Computed values

MACE-MPA-0 (machine-learned potential) gives monoclinic Ta3NbN4O4 [Cm] a unit-cell volume of 334.1 Å³, a number of formula units Z of 2 and a volume per atom of 13.92 Å³.
r²SCAN+rVV10 predicts that AgTaS3 [Cmcm] has a unit cell volume of 367.0 Å³ and a number of formula units Z of 4.
r²SCAN gives Bi2WO6 [Aea2] a conventional cell volume of 501.8 Å³, a number of formula units Z of 4 and a volume per atom of 13.94 Å³.
PBE+D3(BJ) predicts that PbBi6Te10 [R-3m] has a volume of the conventional unit cell (hexagonal axes, Z = 3) of 1717 Å³.
HSE predicts that cubic Ag3AsSe4 [P-43m] has a cell volume V (Z = 1) of 212.8 Å³.
r²SCAN gives monoclinic Cd2Zn2TeS3 [Cm] a unit cell volume of 391.2 Å³ and a number of formula units Z of 2.
r²SCAN gives orthorhombic V2RhIr [Pmmm] a unit cell volume (Z = 2) of 108.1 Å³.
r²SCAN+rVV10 predicts that HgZn3S4 [Pmn21] has a cell volume of 331.7 Å³, a number of formula units Z of 2 and a volume per atom of 20.73 Å³.
r²SCAN+U predicts that tetragonal Ba5Gd8Co4O21 [I4/m] has a unit cell volume (76 atoms) of 1113 Å³ and a volume per atom of 14.65 Å³.
PET-OMat-S (machine-learned potential) gives orthorhombic Co2C [Pnnm] a conventional cell volume (6 atoms) of 54.78 Å³.
PET-OMat-S+D3(BJ) (machine-learned potential) predicts that Na2CdCl4 [Cmmm] has a unit cell volume of 342.0 Å³, a number of formula units Z of 2 and a volume per atom of 24.43 Å³.
AM05 predicts that cubic PbGe [F-43m] has a volume of the conventional unit cell of 253.6 Å³ and a number of formula units Z of 4.
rev-vdW-DF2 gives hexagonal CdGeTeSe [P-6m2] a conventional cell volume of 277.3 Å³ and a number of formula units Z of 2.
r²SCAN gives monoclinic Ba2NiAs2 [P2_1/c] a unit cell volume of 591.2 Å³ and a number of atoms in the cell of 20.
GGA-PBEsol predicts that rock-salt PbTe has a unit cell volume of 267.3 Å³, a number of formula units Z of 4 and a volume per atom of 33.42 Å³.
r²SCAN predicts that tetragonal YRuIrGe2 [I-4m2] has a unit-cell volume of 175.7 Å³ and a number of atoms in the cell of 10.